Computed values

Compound; Symmetry; measured; Theory; Result
K5Mn6Sb6; No. 35; -; GGA-PBE; "theoretical density 4.07 g/cm^3; decomposition energy (negative if stable) 90 meV/atom; cohesive energy E_c 2.76 eV/atom; D(E_F) 0.35 per eV per atom"
TlFeCl4; No. 88; -; GGA-PBE; "theoretical density 3.51 g/cm^3; decomposition energy (negative if stable) 11 meV/atom; cohesive energy E_c 3.06 eV/atom"
lithium osmate (LiOsO3); No. 204; -; r²SCAN; "theoretical density 8.12 g/cm^3; decomposition energy (negative if stable) 53 meV/atom; cohesive energy E_c 5.11 eV/atom"
SnSi3; No. 115; -; r²SCAN; "theoretical density 3.604 g/cm^3; mean distance to the closest neighbouring atom 2.438 Å; a 4.031 Å; c 5.755 Å; average nearest-neighbor distance at the 4-coordinate Sn site 2.561 Å"
Fe2CuBe3; No. 12; -; r²SCAN; "theoretical density 5.83 g/cm^3; decomposition energy (negative if stable) 149 meV/atom; cohesive energy E_c 4.13 eV/atom; D(E_F) 0.38 per eV per atom"
K5As2O4(N3)3; No. 8; -; LDA; theoretical density 2.74 g/cm^3
Al8C3N4; R-3m; density = 3.05 g/cm³; r²SCAN; "theoretical density 3.10 g/cm^3; decomposition energy (negative if stable) 115 meV/atom; cohesive energy E_c 5.57 eV/atom; D(E_F) 0.09 per eV per atom"
AuP2O6; No. 55; -; r²SCAN; "theoretical density 4.38 g/cm^3; decomposition energy (negative if stable) 47 meV/atom; cohesive energy E_c 4.72 eV/atom"